Mn1 Ni7 in Fm-3m, biaxially strained by -2.25% in the (001) plane, cell otherwise fixed
functional: HSE
calculated band gap: 0.00 eV

Cu1 Mn4 Pd3 in P4/mmm
functional: HSE
remark: not the ground state; doubtful
density of states within about 0.2 eV of the Fermi level: 0.271 states/eV per atom
spin polarisation near the Fermi level: -3.59 %

Ca1 Co2 N1 Si2 in I4/mmm
functional: r²SCAN
states at the Fermi level: 0.50 per eV per atom

Cl2 F1 Fe1 in Pnna
functional: r²SCAN+U
energy above hull: 74 meV/atom
density: 3.10 g/cm³

Ag1 Au2 Ta1 Te4 in P3m1
functional: r²SCAN+rVV10
shear modulus: 19 GPa
Young's modulus: 53 GPa

Co3 Ga2 Ge1 in Cmmm
functional: PBEsol+DMFT at 600 K with a fixed double counting, paramagnetic
paramagnet's gap by DMFT: 0.0 eV
mass enhancement by DMFT: 1.64
electronic heat capacity coefficient γ by DMFT, per formula unit: 34.0 mJ/(mol K²)
largest instantaneous local moment along one axis by DMFT: 1.38 μB
paramagnet's largest lasting local moment along one axis by DMFT: 0.32 μB

amorphous Zr2Al2O7, N on O's site, mean over sites
functional: HSE
remark: this method missed its lab check; a learned potential made the glass
vertical level above valence band (charge 0 to -1): 3.56 eV
vertical level below conduction band (charge 0 to -1): 1.71 eV
vertical level above valence band (charge -1 to 0): 0.41 eV
vertical level below conduction band (charge -1 to 0): 4.86 eV

C9H9N5O3 in Cc
functional: r²SCAN+rVV10
elastic constant (C46): -0.6 GPa